First-principles data

ScPd5In2 [I4/mmm], neutral N interstitial, 32-atom cell, from the pure elements | LDA (remark: doubtful: it includes the strain energy of another functional's geometry) | formation energy E_f: -0.24 eV
MgCdTe2 [P3m1], Al on Mg's site, in the growth that favours it most | r²SCAN+rVV10 with HSE06 band edges | formation energy E_f of the defect with charge +1 for a Fermi level at the top of the valence band: -1.02 eV | formation energy E_f of the defect with charge 0 for a Fermi level at the top of the valence band: 1.17 eV | formation energy E_f of the defect with charge -1 for a Fermi level at the top of the valence band: 3.45 eV
LaPdSn [P-62m, hexagonal] | r2SCAN | Drude plasma frequency in the a direction: 1.7 eV | c-axis plasma frequency: 2.8 eV
Y2NiTiO6 [P21/c] | HSE06 | largest sphere-integrated Ni moment magnitude: 1.70 μB
glassy HfO2-TiO2-La2O3 (21.9 mol% TiO2 and 9.3 mol% La2O3, balance HfO2) | r²SCAN+rVV10 (remark: a learned potential made the glass) | ρ: 7.78 g/cm3
LaTa3O9 [P21/m, monoclinic], lanthanum vacancy (VLa) | r²SCAN with HSE06 band edges (remark: By its imaginary polar vibration the perfect crystal would distort at 0 K, and these numbers are for the undistorted form) | zero-phonon energy for electron capture at a centre of charge -2: 3.55 eV | lattice relaxation energy for electron capture by the -2 charge state: 1.37 eV | avg. phonon energy (e⁻ capture at q = -2): 58 meV | Huang–Rhys factor (lower bound) for electron capture in the -2 charge state: 23.8 | classical electron capture barrier ΔEb (initial charge -2): 0.87 eV | emission peak energy for radiative electron capture in charge state -2: 2.19 eV
TeSe2 [C2/m, monoclinic] | r²SCAN+rVV10 | hole density-of-states effective mass: 1.4 mₑ | effective valence band density of states (300 K): 4.1e+19 per cm³ | energy separation ΔE to the next valence band: 1.07 eV
indium metal [P63/m, hexagonal], substitutional lead (PbIn) (8-fold site), 1 in 24 | PET-OMat-S (machine-learned potential) (remark: doubtful: the cells may differ in a second way, such as a distortion that only some of them made, so their differences needn't come from the stated change) | substitutional energy: -0.10 eV
(100) Cs2IrFCl5 surface [I4mm, tetragonal], 3.6 Å film | PBEsol | workfunction: 5.57 eV
La2ZrPt3Ge4 [P-4m2, tetragonal] | r2SCAN | volume per atom: 20.4 Å³ per atom
Rh2HfSn [I4/mmm, tetragonal] | r2SCAN | (ρλ)_max (worst transport axis): 42.0 ×10⁻¹⁶ Ω m²
low-temperature orthorhombic La2NiO4 | r²SCAN+U | mass density: 6.96 g/cm3 | decomposition energy ΔEd (compound minus competing phases): 10 meV per atom [experimental value: La2NiO4 (Fmmm): density = 7.02 g/cm³ (powder, 298 K, from literature cell parameters, X-ray density)]
(100) HfSnGe2O8 surface [Imm2, orthorhombic], 9.8 Å film | PBEsol | surface electron affinity χ: 6.11 eV
L12 VRh3, -0.75% uniaxial strain along [111] | HSE12 | lowest ω_opt(Γ) (< 0 if imaginary): 122.0 cm⁻¹
Ag3TiTe4 [P-43m, cubic] | r²SCAN+rVV10 | EFG Vzz (Ag): -4.06 ×10²¹ V/m² | η of the EFG at Ag: 0.00 | EFG Vzz (Ti): 0.00 ×10²¹ V/m² | EFG Vzz (Te): -18.8 ×10²¹ V/m² | η of the EFG at Te: 0.00
FrReBr6 [C2/c] | r²SCAN+rVV10 | (ρλ)_max (worst transport axis): 298 ×10⁻¹⁶ Ω m² | degree of transport spin polarisation: 100 %
BaPt2Si2 [Fddd, orthorhombic] | r2SCAN | imaginary part of the interband dielectric function at 0.5 eV: 73 | imaginary part of the interband dielectric function at 0.75 eV: 44 | imaginary part of the interband dielectric function at 1 eV: 32 | imaginary part of the interband dielectric function at 1.25 eV: 22 | imaginary part of the interband dielectric function at 1.5 eV: 16 | imaginary part of the interband dielectric function at 2 eV: 12
Hf3Zn3N [Fd-3m, cubic], dilute-limit Al incorporation | r2SCAN (remark: it replaces Zn) | enthalpy of solution at saturation: -0.04 eV | solute misfit volume: 1.6 Å³ per solute atom
tristrontium tungstate [R-3, rhombohedral], at 600 K | r2SCAN | cutoff frequency for 50% of the phonon heat transport in 100 nm grains: 50 cm⁻¹ | cutoff frequency for 90% of the phonon heat transport in 100 nm grains: 146 cm⁻¹
MnNiGe [P63/mmc], spins up-down-up-down | LDA (VWN) | magnetic moment per atom: 0.00 μB per atom
(100) GaB2As2Sb surface [Imm2, orthorhombic], 3.5 Å film | PBEsol | surface electron affinity χ: 3.92 eV
PrCu4Al8 [I4/mmm, tetragonal] | r2SCAN | compression modulus: 111 GPa
Zn2TiWO6 [R3, rhombohedral] | HSE06 | largest sphere-integrated W moment magnitude: 0.88 μB
C10H24BrN2NaO5 [C2, monoclinic], hole transport | HSE06 with spin–orbit coupling (remark: The holes are so heavy that they may hop rather than move in bands, which the calculation assumes) | thermoelectric power at room temperature and a carrier density of 1e+18 cm⁻³: 768 uV/K | thermoelectric power at room temperature and a carrier density of 1e+19 cm⁻³: 569 uV/K | thermoelectric power at room temperature and a carrier density of 1e+20 cm⁻³: 370 uV/K | thermoelectric power at room temperature and a carrier density of 1e+21 cm⁻³: 166 uV/K